DFT results

[PBEsol] trigonal LiPd₂Ni₉ in P-3m1: unit cell volume (Z = 1) = 134.4 Å³, volume per atom = 11.20 Å³
[LDA] hexagonal CdIn₂SnO₆ in P-6m2: unit cell volume = 134.3 Å³, number of atoms in the cell = 10, volume per atom = 13.43 Å³
[r2SCAN+U] Magnéli phase tetravanadium heptoxide: unit cell volume (Z = 2) = 223.3 Å³
[LDA] orthorhombic CuC₂N₃ (copper(I) dicyanamide) in Cmcm: unit cell volume (24 atoms) = 286.9 Å³, volume per atom = 11.95 Å³
[optB88-vdW] 1T-hafnium(IV) selenide: unit cell volume = 76.36 Å³, number of atoms in the cell = 3
[MACE-MPA-0 (machine-learned potential)] tetragonal HfFePt₂ in P4/mmm: unit cell volume (Z = 1) = 61.59 Å³
[r2SCAN] triclinic PtSi₃P₂ in P1: unit cell volume (Z = 2) = 205.8 Å³
[PET-OMat-S (machine-learned potential)] tetragonal VCo₄Ge₆ in I-42m: unit cell volume (22 atoms) = 322.5 Å³
[optPBE-vdW] rhombohedral FePd₃ in R-3m: unit cell volume (hexagonal axes, 12 atoms) = 178.0 Å³
[PBEsol] tetragonal YRu₂RhB in P4/mmm: unit cell volume = 71.40 Å³, number of formula units Z = 1
[MACE-MPA-0 (machine-learned potential)] orthorhombic MnFePdPt₅ in Amm2: unit cell volume (16 atoms) = 241.4 Å³
[PBEsol] Ru2PdNiSi4 in Pm: unit cell volume (8 atoms) = 105.8 Å³, volume per atom = 13.22 Å³
[HSE06] monoclinic LaTaO₄ (lanthanum orthotantalate) in C2/c: unit cell volume = 330.0 Å³, number of atoms in the cell = 24
[PBE+D3(BJ)] CdI2-type SiS2 in P-3m1: unit cell volume (Z = 1) = 53.00 Å³
[revTPSS] monoclinic ordered Sr₀.₅Ca₀.₅Mg₂Sb₂ in C2/m: unit cell volume (20 atoms) = 587.9 Å³
[r2SCAN] tetragonal ScCuOTe in P4/nmm: unit cell volume = 135.0 Å³, number of formula units Z = 2